First-principles data

Ba5TeS4 in C2/m / HSE06 / electronic contribution to the dielectric constant: 4.55 / real part of the refractive index: 2.13 / optical anisotropy Δn: 0.008 / electronic zero-frequency reflectivity R(0): 0.131 / electronic polarizability αe: 44.7 Å³ per formula unit
I4/mmm TaNi2(112) on Fm-3m CaTe(100) / r2SCAN+rVV10 with HSE06 band edges (remark: this method failed a lab check: a barrier's change between two metals on one substrate) / n-type SBH: 0.636 eV / p-type SBH: 1.39 eV
CaRhRuO6 in #163 / r2SCAN / energy above hull (E_hull): 55 meV/atom / cohesive energy per atom: 4.91 eV atom⁻¹ / density: 4.98 g/cm^3
Cu3Au-type Pt3In / SG4 (remark: doubtful: it includes the strain energy of another functional's geometry) / formation enthalpy: -0.37 eV atom⁻¹
cubic C(100)/La3TaO7(100) junction / r2SCAN+rVV10 / shortest film–substrate distance: 2.99 Å
BaSrPtSi in R3m / r2SCAN+rVV10 / shear modulus of elasticity: 8.1 GPa / elastic modulus: 21.6 GPa / Poisson's ratio (μ): 0.34 / density: 5.46 g/cm^3 / bulk modulus: 21.0 GPa / universal anisotropy factor AU: 8.8
YRh on O-terminated diamond(100) / r2SCAN / specific interfacial energy: -6.23 J m-2
Rb4Y3NpS8 in #166 / r2SCAN+rVV10 / density of states effective mass for electrons: 0.55 m0 / effective density of states for electrons at T = 300 K: 1e+19 cm⁻³ / splitting between the lowest CB and the next like-spin CB: 0.02 eV / spin splitting between the conduction band edges: 0.14 eV / effective mass (holes): 2.2 m0 / mh* (DOS): 2.7 m0